La3Mg2Ag (Cmmm) by r2SCAN => energy above hull 16 meV/atom, cohesive energy 3.18 eV/atom, states at Fermi level 0.78 per eV per atom, unenhanced Sommerfeld coefficient 10.98 mJ/(mol K²), density 5.27 g/cm³
Cu9In4 with Ga on 3 of 16 In sites by r2SCAN => volume change on forming from the elements -9.58 %, heat of formation -0.0449 eV/atom, energy above competing phases 0.0077 eV/atom
Al$_{7}$Ag$_{2}$Y$_{2}$Ca (R-3m) by r2SCAN => energy above hull 0.0 meV/atom, cohesive energy 3.90 eV/atom, states at Fermi level 0.39 per eV per atom, unenhanced Sommerfeld coefficient 10.9 mJ/(mol K²), density 4.39 g/cm³
GaInMgF$_{6}$ (P312) by r2SCAN => vibrational entropy (50 K) 36.0 J/(mol K), vibrational entropy (100 K) 84.6 J/(mol K), vibrational entropy (200 K) 173.7 J/(mol K), vibrational entropy (298 K) 243.9 J/(mol K), vibrational entropy (600 K) 387.0 J/(mol K), vibrational entropy (1000 K) 497.7 J/(mol K)